Simulation summary

BaGa2Se2S2 (Cccm)
functional: DFT-r2SCAN
cell volume V: 778.4 Å³
number of atoms in the cell: 28

TaAu (P4/mmm)
functional: EAM (force field)
remark: doubtful: it relaxed to a cell whose proportions differ from the given one's by over 8%
cell volume V: 35.86 Å³
number of atoms in the cell: 2

ZrTi2AgN (P4/mmm)
functional: DFT (LDA)
cell volume V: 73.18 Å³
number of atoms in the cell: 5
volume per atom: 14.64 Å³

Ru2Al3 (I4/mmm)
functional: DFT-HSE06
cell volume V (Z = 2): 134.1 Å³

YAl2Si2 (P-3m1)
functional: DFT-PBE
cell volume V (5 atoms): 100.6 Å³

Mn2Fe2N (P4/mmm)
functional: DFT-r2SCAN
cell volume V: 58.60 Å³
number of atoms in the cell: 5

Ta5Mo3 (Cmmm)
functional: DFT-r2SCAN
cell volume V: 272.2 Å³
number of atoms in the cell: 16

MgAg2Sn (P4/mmm)
functional: HISS
cell volume V (Z = 1): 78.37 Å³